{"formula": "BaSrHf2O6", "sg": "Fm-3m", "xc": "r²SCAN", "total spin moment [μB per formula unit]": 0.00}
{"formula": "LuTl3", "sg": "No. 221", "xc": "r²SCAN", "total spin moment [μB per formula unit]": 0.00}
{"formula": "BaCuCrTe3", "sg": "No. 11", "xc": "PBE0", "remark": "other calculations of this phase find no net moment", "total spin moment [μB per formula unit]": 3.0}
{"formula": "Ge3Si5", "sg": "No. 51", "xc": "r2SCAN+rVV10", "total spin moment [μB per formula unit]": 0.00}
{"formula": "hexagonal vanadium disilicide", "xc": "r²SCAN", "total spin moment [μB per formula unit]": 0.19}
{"formula": "KBaBi2O6", "sg": "No. 121", "xc": "r²SCAN", "total spin moment [μB per formula unit]": 0.00}
{"formula": "Sr2Hf2Te5Se", "sg": "No. 26", "xc": "r2SCAN+rVV10", "total spin moment [μB per formula unit]": 0.00}
{"formula": "Ag3Sn5Bi2", "sg": "No. 156", "xc": "r2SCAN+rVV10", "total spin moment [μB per formula unit]": 0.00}
{"formula": "MoN2Br2", "sg": "No. 12", "xc": "rev-vdW-DF2", "total spin moment [μB per formula unit]": 0.00}
{"formula": "VCu2Bi", "sg": "No. 6", "xc": "r2SCAN+rVV10", "total spin moment [μB per formula unit]": 0.03}
{"formula": "CrGa4Ge", "sg": "No. 87", "xc": "r²SCAN", "total spin moment [μB per formula unit]": 0.00}
{"formula": "Li2TiS3", "sg": "No. 44", "xc": "r2SCAN+rVV10", "total spin moment [μB per formula unit]": 0.00}
{"formula": "Ag16Cu8AuO4(PO4)7", "sg": "P1", "xc": "r²SCAN", "remark": "the magnetic order is undecided", "total spin moment [μB per formula unit]": 4.00}
{"formula": "Cu4Mo5O17", "sg": "No. 2", "xc": "r2SCAN+U", "total spin moment [μB per formula unit]": 0.00}
{"formula": "KAgS", "sg": "No. 63", "xc": "HSE", "total spin moment [μB per formula unit]": 0.00}
{"formula": "SrNiTeO6", "sg": "No. 149", "xc": "r2SCAN+U", "total spin moment [μB per formula unit]": 0.00}